First-principles data

* Tl2Se2S in Cmc21, (001) surface: r²SCAN+rVV10 surface energy 0.32 J/m2